Simulation summary

TbTl3 in Pm-3m by r2SCAN meta-GGA (remark: not the ground state) -> density of states within about 0.4 eV of the Fermi level 2.495 states/eV per atom, spin polarisation near the Fermi level -82.75 %, largest spin moment on one atom 5.848 μB
ordered Hg0.25Cd0.75Te in I-42m, #121, 300 K by r2SCAN+rVV10 -> lattice thermal conductivity (a) 1.2 W/(m K), lattice thermal conductivity (b) 1.2 W/(m K), lattice thermal conductivity (c) 1.2 W/(m K)